DFT results

DFT-PBEsol run on Al5P3AsSb in R3m, #160, same cell size and shape as Ga5P3AsSb finished: lowest optical phonon at the zone centre (negative if imaginary) = 43.69 cm⁻¹
DFT-r2SCAN run on Ba2Sc2P2N in I4/mmm, #139 (remark: doubtful: it relaxed to a cell whose proportions differ from the given one's by over 8%) finished: lowest optical phonon at the zone centre (negative if imaginary) = 63.83 cm⁻¹